When lithium zinc nitride (LiZnN) [#131] is calculated with DFT (LDA), the unit cell volume is 56.14 Å³, the number of atoms in the cell is 6 and the volume per atom is 9.357 Å³. We ran SevenNet-0 (machine-learned potential) on ZnNiPtTi [#119] (remark: doubtful: it relaxed to a cell whose proportions differ from the given one's by over 8%) and found that its unit cell volume (Z = 2) is 111.9 Å³.